crystal, space group, system, theory, remark, result
HfI4, C2/c, Ho on Hf's site, r²SCAN+rVV10 with HSE06 band edges, further charges may be stable, unpaired electron count excluding 4f shells at charge 0 1; unpaired electron count excluding 4f shells at charge -1 0.00
hexagonal CuGdO2, "P63/mmc, #194", T = 300 K, r2SCAN meta-GGA, -, frequency at 50% cumulative lattice thermal conductivity 43 cm-1; frequency at 90% cumulative lattice thermal conductivity 111 cm-1
rhombohedral UBa3TlS6, "R-3c, #167", T = 600 K, r²SCAN+rVV10, -, median free path ℓ of the phonons that carry heat 9.4 nm; median phonon group velocity (heat-carrying modes) 1.7 km s⁻¹; median heat-carrier lifetime 5.8 ps
Y3SbO7, Cmcm, holes, HSE06 + SOC, -, thermoelectric power at 300 K and a carrier density of 1e+18 cm⁻³ 563 μV/K; thermoelectric power at 300 K and a carrier density of 1e+19 cm⁻³ 366 μV/K; thermoelectric power at 300 K and a carrier density of 1e+20 cm⁻³ 182 μV/K; thermoelectric power at 300 K and a carrier density of 1e+21 cm⁻³ 56 μV/K
cubic VAu3Te4, "P-43m, #215", -, DD-RSH-CAM, "doubtful: differences from other cells or methods may come from unequal k-meshes, smearings or other settings", computed electronic band gap 0.94 eV
tetragonal Al2AgSe4, "I-4, #82", -, r²SCAN+rVV10, -, DOS at E_F 0.52 per eV per atom
orthorhombic AlBiSr2S5, "Cmc21, #36", T = 600 K, r2SCAN meta-GGA, -, frequency at 50% cumulative lattice thermal conductivity 39 cm-1; frequency at 90% cumulative lattice thermal conductivity 234 cm-1
Zn4Ga5Al2, C2/m, -, r2SCAN meta-GGA, -, Bader volume averaged over Zn sites 16.9 Å^3; Bader volume averaged over Ga sites 18.7 Å^3; Bader volume averaged over Al sites 13.3 Å^3
trigonal InAg2La3, "P-3m1, #164", -, r2SCAN meta-GGA, -, bulk modulus B_0 51 GPa
L11 PtCu, R-3m, at 300 K, r2SCAN meta-GGA, -, median free path ℓ of the phonons that carry heat 12 nm; median phonon group velocity (heat-carrying modes) 2.1 km s⁻¹; median heat-carrier lifetime 4.7 ps
Mn7Co5Po2, Amm2, -, r2SCAN meta-GGA, -, V/N 17.1 A^3/atom
hexagonal AlPdMg2(0001) surface, "P63/mmc, #194", film 8.6 angstroms in thickness, r2SCAN meta-GGA, -, vacuum work function 2.98 eV
monoclinic IrSnSe, "P21/c, #14", T = 300 K, r2SCAN meta-GGA, -, a-axis lattice thermal conductivity of a single 100 nm grain 6.5 W/mK; intragranular κ_lat along the b axis (grain size 100 nm) 6.7 W/mK; lattice thermal conductivity κ_L of an individual 100 nm crystallite along the c axis 6.3 W/mK
triclinic C8H10Cl3PTi, "P-1, #2", -, r²SCAN+rVV10, -, m*_DOS (electrons) 16 m₀; CB effective density of states at 300 K 1.6e+21 per cm³; energy difference between the first and second conduction bands 0.00 eV; hole effective mass m_h* 3.6 m₀; hole DOS effective mass 5.6 m₀; N_V (300 K) 3.3e+20 per cm³
Cs2RbGe2Cl7, C2/m, -, r²SCAN+rVV10, -, electric field gradient (EFG) V_zz at cesium nuclei -2.01 ×10²¹ V/m²; electric field gradient asymmetry η at the cesium nucleus 0.21; Cs NQCC (absolute value) 0.167 MHz; highest zero-field quadrupole resonance frequency of the Cs nuclei 0.036 MHz; electric field gradient (EFG) V_zz at rubidium nuclei 0.90 ×10²¹ V/m²; electric field gradient asymmetry η at the rubidium nucleus 0.43
tetragonal NaFr2I, "P4/mmm, #123", -, r²SCAN+rVV10, -, density of states at the Fermi energy including spin-orbit interaction 0.33 per eV per atom
tetragonal ZnPt9Ti2, "P4/mmm, #123", -, r2SCAN meta-GGA, -, electric field gradient (EFG) V_zz at titanium nuclei -0.03 ×10²¹ V/m²; electric field gradient (EFG) V_zz at zinc nuclei 1.01 ×10²¹ V/m²; electric field gradient asymmetry η at the zinc nucleus 0.00; Zn NQCC (absolute value) 2.99 MHz; highest zero-field quadrupole resonance frequency of the Zn nuclei 0.897 MHz
MgSc2O, R-3m, -, BEEF-vdW, -, V/N 17.5 A^3/atom
monoclinic MnMg2Te3(010) surface, "Cc, #9", "Mg2Te2 termination above MgMnTe2, from the bulk band edges", r²SCAN+rVV10, -, surface ionisation energy 5.93 eV
rhombohedral Zn2CaTeO6, "R3, #146", -, r2SCAN meta-GGA, -, CBM effective mass 0.34 m₀
monoclinic AuAg4Se2, "Cc, #9", -, r2SCAN meta-GGA, -, V/N 20.3 A^3/atom
tetragonal V6Ta, "I4/mmm, #139", with the lattice vectors of TaNb6, r2SCAN meta-GGA, -, D(E) averaged from about 0.2 eV below to about 0.2 eV above E_F 2.153 states/eV per atom; stiffness matrix element C11 93.30 GPa; stiffness matrix element C12 38.81 GPa; stiffness matrix element C13 44.06 GPa; stiffness matrix element C33 88.31 GPa; stiffness matrix element C44 -12.34 GPa
orthorhombic Pd2YbSi, "Pnma, #62", -, r2SCAN meta-GGA, -, net magnetization 0.09 μ_B/atom
orthorhombic SnZrBi2S6, "Pmn21, #31", -, r²SCAN+rVV10, -, V/N 25.4 A^3/atom